First-principles data

Task: estimate the PBE result for GeSiCSn (space group No. 156).
Answer: volume of the conventional unit cell 140.3 Å³ and number of atoms in the cell 8

Task: estimate the LDA result for C16H8Te3 (space group No. 19).
Answer: volume of the conventional unit cell (108 atoms) 1368 Å³ and volume per atom 12.66 Å³

Task: estimate the PBEsol result for CsVMo2O8 (space group No. 164).
Answer: volume of the conventional unit cell 221.0 Å³, number of atoms in the cell 12 and volume per atom 18.42 Å³

Q: What does r²SCAN give for L10 NiPd?
A: The volume of the conventional unit cell (2 atoms) is 25.82 Å³ and the volume per atom is 12.91 Å³.

Q: What does PBEsol give for L12 Ni3Pt (space group No. 221)?
A: The volume of the conventional unit cell is 46.80 Å³ and the number of atoms in the cell is 4.

Task: estimate the r2SCAN+U result for Nd2MnPtO6 (space group P21/c).
Answer: volume of the conventional unit cell (Z = 2) 252.2 Å³

Task: estimate the r²SCAN result for Ca3La3AlBi2 (space group P-62m).
Answer: volume of the conventional unit cell 309.2 Å³ and number of atoms in the cell 9

Task: estimate the PET-OMat-S (machine-learned potential) result for GeSb2S2Te2 (space group No. 44).
Answer: volume of the conventional unit cell (Z = 2) 408.8 Å³